Calculated properties

crystal & symmetry & system & theory & result & measured \\
\hline
trigonal GST & - & - & vdW-DF3-opt2 & crystal density 6.31 g/cm³; ΔE vs. competing phases 5 meV per atom & density 6.35 g/cm³ (trigonal, single crystal, X-ray density) \\
trigonal lithium orthoniobate & P3$_{1}$21, trigonal & - & r2SCAN & total magnetic moment per atom 0.0 μB per atom & - \\
tetragonal Th$_{2}$MoC$_{2}$ & I4/mmm, tetragonal & - & r2SCAN & E$_{form}$ -0.2 eV atom⁻¹ & - \\
cubic magnesium sulfide & Fm-3m, cubic & in the unit cell of MgSe & GW (G₀W₀@PBE) & theoretical band gap E$_{g}$ 3.8 eV & - \\
trigonal NiAuCrS$_{3}$ & P3m1, trigonal & - & r2SCANh & electronic band gap (r2SCANh hybrid meta-GGA) 1.81 eV; ΔE$_{g}$ (smallest vertical gap minus band gap, r²SCANh) 0.04 eV & - \\
tetragonal Ga$_{2}$AlN$_{3}$ & I-4m2, tetragonal & +1% (001) biaxial strain & PBEsol & c$_{33}$ 253.3 GPa; c$_{44}$ 158.4 GPa; strain energy 1.503 meV per atom; mean biaxial stress (tension positive) 2.484 GPa; polycrystalline Poisson's ratio ν (Hill average) 0.256; longitudinal wave velocity of the polycrystalline aggregate 8.010 km/s & - \\
orthorhombic Ir$_{2}$SnB$_{2}$ & Fddd, orthorhombic & - & PBE & total magnetic moment per atom 0.0 μB per atom & - \\
trigonal SnGe$_{2}$SeTe$_{2}$ & P3m1, trigonal & (11-20) facet, film thickness 4.2 Å & PBE & theoretical band gap E$_{g}$ 0.8 eV & - \\